Simulation summary

Q: What does r2SCAN+rVV10 give for Ga$_2$NiSe$_4$ in P$\bar{3}$m1 (calculated at 300 K)?
A: The median group velocity of heat-carrying phonons along the direction of highest thermal conductivity is 1.8 km s⁻¹ and the median lifetime of heat-carrying phonons along the direction of highest thermal conductivity is 21 ps.

Q: What does r2SCAN+U give for alpha-MnNaO$_2$ in C2/m (calculated at 300 K)?
A: The median speed of heat-carrying phonons along the lowest-κ direction is 2.5 km s⁻¹ and the median lifetime of heat-carrying phonons along the direction of lowest thermal conductivity is 6.6 ps.

Q: What does r2SCAN give for CrAuS₄ in P2/m, no. 10 (at 300 K)?
A: The median speed of heat-carrying phonons along the lowest-κ direction is 1.5 km s⁻¹ and the median lifetime of heat-carrying phonons along the direction of lowest thermal conductivity is 29 ps.

Task: estimate the r2SCAN result for Ca$_2$Ge$_7$O$_{16}$ in P$\bar{4}$b2 (calculated at 300 K).
Answer: median speed of heat-carrying phonons along the lowest-κ direction 1.4 km s⁻¹ and median lifetime of heat-carrying phonons along the direction of lowest thermal conductivity 5.3 ps

Task: estimate the r2SCAN result for CuGeF$_6$ in P$\bar{1}$ (calculated at 300 K).
Answer: median group velocity of heat-carrying phonons along the direction of highest thermal conductivity 2.2 km s⁻¹ and median lifetime of heat-carrying phonons along the direction of highest thermal conductivity 5.2 ps

Q: What does r2SCAN+U give for V$_2$NiO$_6$ in C2/m (calculated at 600 K)?
A: The median group velocity of heat-carrying phonons along the direction of highest thermal conductivity is 3.2 km s⁻¹ and the median lifetime of heat-carrying phonons along the direction of highest thermal conductivity is 0.49 ps.

Task: estimate the r2SCAN result for calcium ferrite-type CaAl2O4 in Pnma (at 600 K).
Answer: median speed of heat-carrying phonons along the lowest-κ direction 4.3 km s⁻¹ and median lifetime of heat-carrying phonons along the direction of lowest thermal conductivity 2.3 ps

Task: estimate the r2SCAN+rVV10 result for MnBi$_2$Se$_4$ in C2/m (calculated at 300 K).
Answer: median speed of heat-carrying phonons along the lowest-κ direction 1.1 km s⁻¹ and median lifetime of heat-carrying phonons along the direction of lowest thermal conductivity 17 ps